formula; space group; system; method; result
Cs₃AgO; P6₃/mmc, #194; -; HSE06; calculated energy band gap 2.20 eV
Li2AgAsSe4; I-4; -; HSE06; "calculated min. direct gap 1.95 eV; calculated band gap in the presence of spin-orbit coupling 1.79 eV"
Ni₃Cu₄Zn₂; C2/m, #12; -; r2SCAN; ρ × λ (worst axis) 8.50 ×10⁻¹⁶ Ω m²
IrAs3; Im-3; C on As's site; r2SCAN with HSE06 band edges; "E(0/1−) - E_VBM 0.00 eV; E_CBM - E(0/1−) 0.75 eV"